First-principles data

LiNbO3-type GeO$_{3}$Zn (R3c), native Zn interstitial by HSE06 (remark: further charges may be stable) -> ε(+2/+1) − E$_{v}$ 3.63 eV, E$_{c}$ − ε(+2/+1) 0.05 eV, ε(+1/0) − E$_{v}$ 3.67 eV, E$_{c}$ − ε(+1/0) 0.01 eV
2H-MoS$_{2}$, Ta–vacancy defect pair (Ta$_\text{Mo}$–Vac$_\text{S}$) by HSE06 (remark: at or just beyond a band edge in HSE06) -> ε(0/−1) − E$_{v}$ -0.01 eV, E$_{c}$ − ε(0/−1) 1.44 eV
Be2Ge2As3P (C2), Li on Be's site by HSE06 -> ε(0/−1) − E$_{v}$ 0.04 eV, E$_{c}$ − ε(0/−1) 1.29 eV
DyFO (R-3m), native F interstitial by r2SCAN with HSE06 band edges (remark: 4f levels left out) -> ε(+1/−1) − E$_{v}$ 1.51 eV, E$_{c}$ − ε(+1/−1) 5.16 eV